First-principles data

| formula | symmetry | method | mean atomic volume [Å^3/atom] |
|---|---|---|---|
| Cs3Pb2NpSe6 | C2/m | r2SCAN+rVV10 | 33.9 |